Calculated properties

We ran r2SCAN on Zr2Rh5Ge [Pbam] and found that its elastic constant C44 is 114 GPa, its elastic constant C55 is 118 GPa and its elastic constant C66 is 75.0 GPa.